compound  symmetry  theory  result
AgAl$_{2}$S$_{3}$I  Cm  DFT (PBEsol)  unit cell volume 332.5 Å³; number of atoms in the cell 14
yttrium silicide Y$_{8}$Si  P$\bar{6}$2m  r2SCAN meta-GGA  conventional cell volume 278.6 Å³; number of atoms in the cell 9
ordered In$_{0.5}$Ga$_{0.5}$As  Pmn2$_{1}$  PET-OMat-S (machine-learned potential)  conventional cell volume (8 atoms) 212.9 Å³
intermetallic La$_{6}$NiIn$_{2}$  P$\bar{6}$2m  r2SCAN meta-GGA  unit cell volume (Z = 1) 284.4 Å³
ruthenium iridium oxide RuIrO$_{4}$  Cmmm  DFT (PBEsol)  unit-cell volume 124.7 Å³; number of atoms in the cell 12
Cs2TlPCl6  Fm-3m  r2SCAN meta-GGA  unit cell volume (Z = 4) 1273 Å³
SbGaP2  P-4m2  PBEsol+D3  unit cell volume 95.80 Å³; number of formula units Z 1
MgCd4Se3S2  C2  DFT (PBEsol)  conventional cell volume 524.9 Å³; number of atoms in the cell 20